First-principles data

According to r2SCAN, Ca1 Pb1 Pt1 in Pnma (remark: metallic, and in good metals electrons carry most of the heat) has a bulk-to-shear modulus ratio of 3.58, a longitudinal acoustic velocity of 3.13 km/s, a speed of sound (transverse waves) of 1.41 km/s, an average sound velocity of 1.59 km/s, a Debye temperature of 165 K and a minimum lattice thermal conductivity of 0.40 W/(m·K).
At the r2SCAN level, Gd4 Hf3 O12 in P-1 shows a bulk-to-shear modulus ratio of 2.12, a longitudinal acoustic velocity of 5.64 km/s, a speed of sound (transverse waves) of 3.04 km/s, an average sound velocity of 3.39 km/s, a Debye temperature of 424 K and a minimum lattice thermal conductivity of 1.1 W/(m·K).
According to r2SCAN, La1 N3 O3 Sr1 Ta2 in P1 has a bulk-to-shear modulus ratio of 1.80, a longitudinal acoustic velocity of 5.87 km/s, a speed of sound (transverse waves) of 3.32 km/s, an average sound velocity of 3.69 km/s, a Debye temperature of 464 K and a minimum lattice thermal conductivity of 1.2 W/(m·K).
According to r2SCAN, ordered Ge0.0625Si0.9375 in P1 has a bulk-to-shear modulus ratio of 1.40, a longitudinal acoustic velocity of 8.59 km/s, a speed of sound (transverse waves) of 5.19 km/s, an average sound velocity of 5.74 km/s, a Debye temperature of 626 K and a minimum lattice thermal conductivity of 1.4 W/(m·K).
According to r2SCAN, Mg5IrPd4 in P4/mmm (remark: metallic, and in good metals electrons carry most of the heat) has a bulk-to-shear modulus ratio of 2.64, a longitudinal acoustic velocity of 4.64 km/s, a speed of sound (transverse waves) of 2.33 km/s, an average sound velocity of 2.61 km/s, a Debye temperature of 312 K and a minimum lattice thermal conductivity of 0.83 W/(m·K).
At the r2SCAN level, Ga3 P1 Se3 in Pmn21 shows a bulk-to-shear modulus ratio of 1.58, a longitudinal acoustic velocity of 4.18 km/s, a speed of sound (transverse waves) of 2.45 km/s, an average sound velocity of 2.72 km/s, a Debye temperature of 282 K and a minimum lattice thermal conductivity of 0.61 W/(m·K).
At the r2SCAN+rVV10 level, La2 Ni2 Te1 in P-6m2 (remark: metallic, and in good metals electrons carry most of the heat) shows a bulk-to-shear modulus ratio of 4.39, a longitudinal acoustic velocity of 3.71 km/s, a speed of sound (transverse waves) of 1.55 km/s, an average sound velocity of 1.75 km/s, a Debye temperature of 179 K and a minimum lattice thermal conductivity of 0.44 W/(m·K).
According to r2SCAN, CuAu-ordered Ga0.5Al0.5N in P-4m2 has a bulk-to-shear modulus ratio of 1.68, a longitudinal acoustic velocity of 8.77 km/s, a speed of sound (transverse waves) of 5.05 km/s, an average sound velocity of 5.61 km/s, a Debye temperature of 754 K and a minimum lattice thermal conductivity of 2.1 W/(m·K).
At the r2SCAN level, Ag1 Co3 Sc4 in P4/mmm (remark: metallic, and in good metals electrons carry most of the heat) shows a bulk-to-shear modulus ratio of 1.72, a longitudinal acoustic velocity of 5.38 km/s, a speed of sound (transverse waves) of 3.08 km/s, an average sound velocity of 3.42 km/s, a Debye temperature of 398 K and a minimum lattice thermal conductivity of 0.98 W/(m·K).
According to r2SCAN, Al1 B1 Be1 in F-43m has a bulk-to-shear modulus ratio of 1.02, a longitudinal acoustic velocity of 11.4 km/s, a speed of sound (transverse waves) of 7.46 km/s, an average sound velocity of 8.17 km/s, a Debye temperature of 1126 K and a minimum lattice thermal conductivity of 3.1 W/(m·K).
At the r2SCAN+rVV10 level, La6 O1 P2 Se3 in C2/m (remark: metallic, and in good metals electrons carry most of the heat) shows a bulk-to-shear modulus ratio of 1.76, a longitudinal acoustic velocity of 4.78 km/s, a speed of sound (transverse waves) of 2.72 km/s, an average sound velocity of 3.02 km/s, a Debye temperature of 304 K and a minimum lattice thermal conductivity of 0.65 W/(m·K).
At the r2SCAN+U level, O12 V5 in P1 shows a bulk-to-shear modulus ratio of 1.69, a longitudinal acoustic velocity of 6.27 km/s, a speed of sound (transverse waves) of 3.61 km/s, an average sound velocity of 4.01 km/s, a Debye temperature of 537 K and a minimum lattice thermal conductivity of 1.5 W/(m·K).